Calculated properties

When the junction between AlAsSb (Sb content 18.75%) and AlGaAs (Al content 68.75%), coherently strained to (001)-oriented AlAs₀.₈₁₂₅Sb₀.₁₈₇₅ is calculated with HSE06+SOC, the VBO (first layer − the second layer) is 0.051 eV, the calculated band gap Eg of the first layer is 1.649 eV and the calculated band gap Eg of the second layer is 1.807 eV.
When BiScO3/BaGeO3 on BiScO3(001) is calculated with a dielectric-dependent hybrid+SOC, the VBO (first layer − the second layer) is 0.757 eV, the calculated band gap Eg of the first layer is 3.488 eV and the calculated band gap Eg of the second layer is 1.899 eV.